{"formula": "BiKLi2", "sg": "#59", "xc": "MS2", "volume of the conventional unit cell [Å³]": 229.5, "number of formula units Z": 2, "volume per atom [Å³]": 28.68}
{"formula": "rock-salt InN", "xc": "SCAN", "volume of the conventional unit cell (8 atoms) [Å³]": 100.6}
{"formula": "B3CuKSe", "sg": "#139", "xc": "r2SCAN", "volume of the conventional unit cell (Z = 4) [Å³]": 336.7}
{"formula": "Al2Ru4TiW", "sg": "#123", "xc": "LAK", "volume of the conventional unit cell (8 atoms) [Å³]": 114.9, "volume per atom [Å³]": 14.36}
{"formula": "Ga3GeY4", "sg": "#25", "xc": "r2SCAN", "volume of the conventional unit cell [Å³]": 188.3, "number of formula units Z": 1}
{"formula": "InSb", "sg": "#136", "xc": "mBEEF", "volume of the conventional unit cell (8 atoms) [Å³]": 296.5, "volume per atom [Å³]": 37.06}
{"formula": "Co3Nb2Si", "sg": "#194", "xc": "r2SCAN", "volume of the conventional unit cell [Å³]": 150.6, "number of atoms in the cell": 12, "volume per atom [Å³]": 12.55}
{"formula": "Sc3Sb2Te", "sg": "P63/mmc", "xc": "MACE-MPA-0 (machine-learned potential)", "volume of the conventional unit cell (12 atoms) [Å³]": 307.9, "volume per atom [Å³]": 25.66}
{"formula": "EuHO5S", "sg": "#14", "xc": "r2SCAN", "volume of the conventional unit cell [Å³]": 358.1, "number of formula units Z": 4, "volume per atom [Å³]": 11.19}
{"formula": "ordered Ba0.5Sr0.5TiO3", "sg": "#225", "xc": "WC", "volume of the conventional unit cell [Å³]": 488.4, "number of atoms in the cell": 40}
{"formula": "Cd2SbBr", "sg": "P3m1", "xc": "PET-OMat-S (machine-learned potential)", "volume of the conventional unit cell [Å³]": 149.2, "number of atoms in the cell": 4}
{"formula": "NiSiY", "sg": "#129", "xc": "LDA", "volume of the conventional unit cell [Å³]": 100.6, "number of formula units Z": 2, "volume per atom [Å³]": 16.76}
{"formula": "AgAu5Ga", "sg": "#123", "xc": "r2SCAN", "volume of the conventional unit cell (7 atoms) [Å³]": 126.0, "volume per atom [Å³]": 18.00}
{"formula": "ZrTi3O8", "sg": "P-4m2", "xc": "PET-MAD-S 1.6 (machine-learned potential)", "volume of the conventional unit cell (12 atoms) [Å³]": 145.1}
{"formula": "ordered Ga0.5Sc0.5N", "sg": "#156", "xc": "PBE", "volume of the conventional unit cell (4 atoms) [Å³]": 53.12}
{"formula": "AlInSb2", "sg": "#156", "xc": "PBE", "volume of the conventional unit cell [Å³]": 132.8, "number of formula units Z": 1}
{"formula": "BiK2Mg2P", "sg": "#99", "xc": "PBEsol", "volume of the conventional unit cell (Z = 1) [Å³]": 171.8}
{"formula": "B4Ta4V", "sg": "#65", "xc": "PBE", "volume of the conventional unit cell (36 atoms) [Å³]": 417.2}
{"formula": "W3Ta3PtAg", "sg": "Pmmm", "xc": "LDA", "volume of the conventional unit cell [Å³]": 128.4, "number of formula units Z": 1}
{"formula": "Co2Cu2Ni", "sg": "#71", "xc": "PBEsol", "volume of the conventional unit cell (Z = 2) [Å³]": 107.3}
{"formula": "Ag9Ba", "sg": "#65", "xc": "r2SCAN+rVV10", "volume of the conventional unit cell [Å³]": 405.0, "number of atoms in the cell": 20, "volume per atom [Å³]": 20.25}
{"formula": "GaMoO3", "sg": "#194", "xc": "r2SCAN+U", "volume of the conventional unit cell [Å³]": 112.2, "number of atoms in the cell": 10}
{"formula": "Ga2SnGeS6", "sg": "Fdd2", "xc": "revPBE+D3", "remark": "D3 may have made this false; it relaxed far from the starting structure", "volume of the conventional unit cell (160 atoms) [Å³]": 3683}
{"formula": "AuLaMn2", "sg": "#160", "xc": "HSE06", "remark": "not the ground state", "volume of the conventional unit cell (hexagonal axes, Z = 3) [Å³]": 289.6, "volume per atom [Å³]": 24.14}
{"formula": "Cl2Fe", "sg": "#148", "xc": "PBE", "volume of the conventional unit cell (hexagonal axes, 27 atoms) [Å³]": 622.4}
{"formula": "Ge2Ir", "sg": "#225", "xc": "r2SCAN", "volume of the conventional unit cell [Å³]": 207.4, "number of formula units Z": 4}
{"formula": "IrMn3", "sg": "#223", "xc": "HSE06", "remark": "not the ground state", "volume of the conventional unit cell [Å³]": 130.8, "number of formula units Z": 2}
{"formula": "AlAs", "sg": "#194", "xc": "rev-vdW-DF2", "volume of the conventional unit cell [Å³]": 108.6, "number of atoms in the cell": 4}
{"formula": "Mg4Bi2Se", "sg": "P4/mmm", "xc": "LDA", "volume of the conventional unit cell (7 atoms) [Å³]": 189.1, "volume per atom [Å³]": 27.01}
{"formula": "MoNbSSe3", "sg": "#156", "xc": "PBE+D3(BJ)", "volume of the conventional unit cell (6 atoms) [Å³]": 118.6, "volume per atom [Å³]": 19.77}
{"formula": "NbRu2Fe", "sg": "I4/mmm", "xc": "PET-OMat-S (machine-learned potential)", "volume of the conventional unit cell (Z = 2) [Å³]": 118.3}
{"formula": "Sn2BiSbSe5", "sg": "Cm", "xc": "r2SCAN", "volume of the conventional unit cell (Z = 2) [Å³]": 528.8}